Calculated properties

PbUO4 (space group Pbcm), holes
functional: HSE06+SOC
highest power factor over relaxation time (300 K): 4.0 ×10¹⁰ W/(m K² s)
highest power factor over relaxation time (600 K): 10 ×10¹⁰ W/(m K² s)
highest power factor over relaxation time (900 K): 16 ×10¹⁰ W/(m K² s)